DFT results

At the HSE06 level, rhombohedral Cs5F12Fe2Li (R-3m) shows a computed least direct gap of 5.35 eV. At the HSE06 level, monoclinic IrLiO6Sr3 (C2/c) shows a computed least direct gap of 1.60 eV.